- orthorhombic CuSe₂(010)/rhombohedral CaPtF₆(011̄2): r²SCAN+rVV10 with HSE06 band edges (remark: this method failed a lab check: a barrier's change between two metals on one substrate) electron barrier 0.77 eV, hole barrier 3.88 eV
- YAu/6H-SiC(0001̄): r²SCAN with HSE06 band edges (remark: this method failed its lab check) electron barrier 1.50 eV, hole barrier 1.41 eV